Calculated properties

formula; space group; method; formation energy from the elements [eV/atom]
rhombohedral F6GeK; R-3m; r²SCAN; -2.4